First-principles data

Within DFT (LDA), MnPd11 (Immm) (no spin) is found to have a calculated Eg of 0.00 eV.
BaSrCu4Si2 (P-6m2) was studied in DFT-HSE06, where its calculated Eg equals 0.00 eV.
Within DFT-HSE06, GdCd₄O(BO₃)₃ (#8) (r2SCAN-optimized structure) is found to have a calculated Eg of 3.71 eV.
Within DFT-HSE06, RaFeIO6 (P312) is found to have a calculated Eg of 3.24 eV.